First-principles data

With SCAN, we obtain for KInS$_2$ [R3m, #160] a computed direct band gap of 2.612 eV.
Calculations on ScMnB$_4$ [P6/mmm, #191] with r2SCAN meta-GGA yield an absorption cross section per particle volume (C$_{abs}$/V) for a small sphere immersed in water, 400 to 700 nm of 17 μm²/μm³ and an absorption cross section per particle volume (C$_{abs}$/V) for a small sphere immersed in water, 700 to 1350 nm of 6.5 μm²/μm³.
Calculations on La$_2$MgNi$_3$P$_4$ [P-4m2, #115] with r2SCAN meta-GGA yield a Re ε$_r$ at 633 nm wavelength of 5.2 and an imaginary dielectric function ε$_2$(633 nm) of 14.
With HSE06 + SOC, we obtain for hole carriers in W$_2$MoS$_6$ [P3m1, #156] a S (300 K, doping 1e+18 cm⁻³) of 456 μV K⁻¹, a S (300 K, doping 1e+19 cm⁻³) of 261 μV K⁻¹, a S (300 K, doping 1e+20 cm⁻³) of 89 μV K⁻¹ and a S (300 K, doping 1e+21 cm⁻³) of 33 μV K⁻¹.
With r2SCAN meta-GGA, we obtain for Ca$_3$SbBO$_3$ [P6$_3$/mmc, #194] a shear modulus μ of 45.7 GPa, a Young modulus of 112 GPa, a ν of 0.22, a theoretical density of 3.43 g/cc, an inverse volume compressibility of 65.4 GPa and an elastic anisotropy index Aᵁ of 0.22.
With r2SCAN+rVV10, we obtain for C$_{10}$H$_{14}$MnO$_9$ [P-1, #2] a B/G of 2.03, a longitudinal elastic wave velocity (v$_l$) of 4.78 km/s, a transverse sound velocity of 2.61 km/s, an average speed of sound of 2.91 km/s, a Debye temperature T$_D$ of 423 K and a lower limit of lattice thermal conductivity of 1.3 W/m-K.
With HSE06 hybrid DFT, we obtain for a vacant nitrogen site (Vac$_\text{N}$) in a-SiNO (atomic ratio Si:N:O = 36.4:18.2:45.5) (site-to-site average) (remark: this method missed its lab check in oxides; a learned potential made the glass; HSE06 spreads holes too much in silica; only 2 of 6 sites gave a value) a vertical transition level (+1 → 0) relative to the valence band maximum of 4.88 eV and an unrelaxed charge transition level, energy below E$_{CBM}$, +1 → 0 in the +1 geometry of 0.76 eV.
Calculations on YTeO$_4$F [C2/m, #12] with r2SCAN meta-GGA yield a per-atom electron population of the occupied Y(4d) states of 1.0, a normalized first moment of the occupied Y 4d projected density of states about the VBM of -2.44 eV, a per-atom electron population of the occupied Te(5s) states of 0.6, a normalized first moment of the occupied Te 5s projected density of states about the VBM of -7.92 eV, a per-atom electron population of the occupied Te(5p) states of 1.3 and a normalized first moment of the occupied Te 5p projected density of states about the VBM of -3.93 eV.
With r2SCAN+rVV10, we obtain for C$_{15}$H$_9$NO$_2$ [P-1, #2] a principal EFG component V$_{zz}$ at the N site of -9.92 ×10²¹ V/m², an EFG asymmetry parameter η at the N site of 0.26, an absolute value of eQV_zz/h at the nitrogen nucleus of 4.90 MHz and a highest pure quadrupole resonance frequency of nitrogen of 4.00 MHz.
With r2SCAN meta-GGA, we obtain for Au4MoO4 [I4/mmm] a net magnetization of 0.0 Bohr magnetons per atom.
Calculations on interstitial Ag in amorphous ZrSiO4 (mean over sites) with HSE06 hybrid DFT (remark: this method failed its lab check; a learned potential made the glass) yield a trap level E$_t$ − E$_v$ (+2/+1) of 0.57 eV, a trap depth E$_c$ − E$_t$ (+2/+1) of 5.00 eV, a trap level E$_t$ − E$_v$ (+1/0) of 4.68 eV and a trap depth E$_c$ − E$_t$ (+1/0) of 0.89 eV.
Calculations on LaAu$_4$As [F-43m, #216] with r2SCAN meta-GGA yield a stiffness matrix element C$_{11}$ of 136 GPa, a stiffness matrix element C$_{12}$ of 103 GPa and a stiffness matrix element C$_{44}$ of 19.8 GPa.